Simulation summary

Within r2SCAN, GaPtFe$_2$ (space group No. 123) is found to have a size of the spin moment per iron atom with spin-orbit interaction included of 2.93 μB and a net μ$_{spin}$ (SOC) of 5.63 μB per formula unit.